{"formula": "Sb2P4O13", "sg": "C2/c", "xc": "DFT-HSE06", "calculated monolayer bandgap E_g [eV]": 6.23}
{"formula": "Sn2SeS", "sg": "P21/m", "xc": "DFT-HSE06", "calculated monolayer bandgap E_g [eV]": 1.83}
{"formula": "PdPoCl2", "sg": "P21/m", "xc": "DFT-HSE06", "calculated monolayer bandgap E_g [eV]": 2.00}
{"formula": "UHI2", "sg": "R3m", "xc": "DFT-HSE06", "calculated monolayer bandgap E_g [eV]": 1.95}
{"formula": "digallium pentatelluride", "sg": "C2/m", "xc": "DFT-HSE06", "calculated monolayer bandgap E_g [eV]": 1.53}
{"formula": "rubidium tin hydride RbSnH", "sg": "P21/m", "xc": "r2SCAN+rVV10", "calculated monolayer bandgap E_g [eV]": 0.80, "calculated E_g,dir (monolayer) [eV]": 1.22, "calculated monolayer band gap with spin-orbit coupling [eV]": 0.77}
{"formula": "caustic soda", "sg": "Cmcm", "xc": "DFT-HSE06", "calculated monolayer bandgap E_g [eV]": 4.23}